Computed values

[PET-OMAD-S+D3(BJ) (machine-learned potential)] ordered LiGa0.5Al0.5O2 (C2/m): conventional cell volume (16 atoms) = 131.2 Å³
[r2SCAN+U+rVV10] aplowite CoSO4·4H2O: unit cell volume (72 atoms) = 609.1 Å³
[PET-OMat-S (machine-learned potential)] MnFe2 (P-3m1) (remark: not the ground state): cell volume (3 atoms) = 32.96 Å³
[HSE] Ga2Li3N3 (R-3m): unit cell volume (hexagonal axes, 24 atoms) = 253.7 Å³